{"formula": "InSbS₃", "sg": "No. 62", "case": "electrons in the conduction band", "xc": "r2SCAN+SOC", "300 K Seebeck coefficient when doped to 1e+18 carriers per cubic centimeter [uV/K]": -458, "300 K Seebeck coefficient when doped to 1e+19 carriers per cubic centimeter [uV/K]": -263, "300 K Seebeck coefficient when doped to 1e+20 carriers per cubic centimeter [uV/K]": -96, "300 K Seebeck coefficient when doped to 1e+21 carriers per cubic centimeter [uV/K]": -21}
{"formula": "K₂NbCl₆ (potassium hexachloroniobate(IV))", "sg": "No. 128", "xc": "r2SCAN+rVV10", "VB effective density of states at 300 K [per cm³]": 6e+19, "spacing between the uppermost valence band and the next one of like spin [eV]": 0.15, "depth of the opposite-spin valence-band top below the VBM [eV]": 2.58}
{"formula": "ScRhAl", "sg": "No. 62", "xc": "r2SCAN meta-GGA", "CIE L*": 78, "a* (CIELAB colour)": -2, "CIELAB b*": 1, "CIELAB chroma C*": 2}
{"formula": "a-HfO₂-Ta₂O₅-SrO (molar ratio 64.2:23.5:12.3)", "xc": "r2SCAN+rVV10", "remark": "a learned potential made the glass", "material density [g cm⁻³]": 8.264, "Young modulus [GPa]": 117.681, "average cation coordination number": 6.268, "average bond length [Å]": 2.133, "ΔE_form [eV atom⁻¹]": -3.421}